Calculated properties

When Li7Co4O11 (space group P1) is calculated with r2SCAN+U (remark: the magnetic order is undecided), the net moment per formula unit is 1.00 μB.
When wolframite-type MgMoO4 (space group P2/c) is calculated with hybrid DFT (HSE06), the magnetic moment is 0.00 μB per formula unit.